DFT results

GGA-PBE predicts that CuCo3 (P-6m2) has a unit cell volume of 44.46 Å³ and a number of formula units Z of 1.
r2SCAN meta-GGA predicts that TmMg9 (P4/m, #83) has a unit cell volume of 232.7 Å³ and a number of formula units Z of 1.
r2SCAN+U predicts that K2Mn3F12 (R3m, #160) has a unit cell volume (hexagonal axes, 51 atoms) of 883.8 Å³.
vdW-DF-C09 predicts that WZrSe4 (P3m1, #156) has a unit cell volume of 132.7 Å³ and a number of formula units Z of 1.
r2SCAN meta-GGA predicts that BaMgPb (P4/nmm, #129) has a unit cell volume of 205.0 Å³ and a number of formula units Z of 2.
PET-OMat-S (machine-learned potential) predicts that CoPtNi4 (Pm, #6) has a unit cell volume (6 atoms) of 70.52 Å³.
r2SCAN meta-GGA predicts that wurtzite MgSe has a unit cell volume (Z = 2) of 104.7 Å³.
PET-OMat-S (machine-learned potential) predicts that PtNi2Cu (P-6m2, #187) has a unit cell volume (Z = 1) of 50.22 Å³ and a volume per atom of 12.56 Å³.
PBEsol0 gives ordered Sr2Sb0.5As0.5 (Cmcm, #63) a unit cell volume of 820.0 Å³, a number of atoms in the cell of 24 and a volume per atom of 34.17 Å³.
r2SCAN+U gives Li3Ni2O5 (C2, #5) a unit cell volume (40 atoms) of 324.4 Å³.
r2SCAN meta-GGA predicts that SrOs2P2 (I4/mmm) has a unit cell volume (10 atoms) of 187.0 Å³.
GGA-PBEsol predicts that LiRhSc2 (Fm-3m, #225) has a unit cell volume of 272.3 Å³ and a number of atoms in the cell of 16.
r2SCAN meta-GGA predicts that K4Sc14S21 (C2/m) has a unit cell volume of 1774 Å³ and a number of atoms in the cell of 78.
HSE06+D3 gives SO2 (Aea2, #41) a unit cell volume (Z = 4) of 227.9 Å³ and a volume per atom of 18.99 Å³.
GGA-PBEsol predicts that MoWSi4 (Cmmm) has a unit cell volume of 160.4 Å³ and a number of atoms in the cell of 12.
GGA-PBEsol predicts that KHBr2 (R-3m) has a unit cell volume (hexagonal axes, 12 atoms) of 430.4 Å³.